crystal, space group, case, functional, remark, result
indium arsenide (InAs), -, substitutional Zr impurity at the In site, a hydrogen-like model (on r2SCAN+rVV10's band mass), a hydrogen-like estimate, HSE06 donor ionization energy 0.00 eV; depth of the deepest CTL from the closest band edge (HSE06 hybrid functional) 0.00 eV
silver copper iodide (AgCu₃I₄), "I4̄2m, #121", H at an interstitial site, the study of a defect in HSE06 (with r2SCAN's lattice and size correction), -, "HSE06 donor ionization energy 2.07 eV; acceptor transition level of the defect above the valence band maximum (HSE06) 0.79 eV; depth of the deepest CTL from the closest band edge (HSE06 hybrid functional) 0.79 eV; HSE06 ΔE_form(H_i, q = +1) at the top of the valence band with the chemical potential taken from H₂ gas 1.74 eV"
Cd3ZnTe4, P3m1, interstitial H, the study of a defect in HSE06 (with r2SCAN+rVV10's lattice and size correction), -, "HSE06 donor ionization energy 0.66 eV; acceptor transition level of the defect above the valence band maximum (HSE06) 0.97 eV; depth of the deepest CTL from the closest band edge (HSE06 hybrid functional) 0.66 eV; HSE06 ΔE_form(H_i, q = +1) at the top of the valence band with the chemical potential taken from H₂ gas 1.16 eV"